DFT results

r2SCAN+U gives rhombohedral FeNi$_{2}$BiO$_{6}$ (R3) (remark: without LO-TO splitting) a highest Γ-point phonon frequency of 610 1/cm.